When Mn4O7F in P1 is calculated with HSE06, the theoretical band gap is 0.87 eV.